| crystal | symmetry | functional | result |
|---|---|---|---|
| hcp hafnium | - | r2SCAN0 | conventional cell volume 45.42 Å³; number of atoms in the cell 2 |
| potassium nickel selenide (KNi2Se2) | I4/mmm | PBEsol | conventional cell volume (Z = 2) 192.0 Å³ |
| SrPt3Si2 | P63/mmc | PBEsol | conventional cell volume (12 atoms) 218.7 Å³ |
| Y4Se3S3 | R32 | r2SCAN | conventional cell volume (hexagonal axes) 812.7 Å³; number of formula units Z 3 |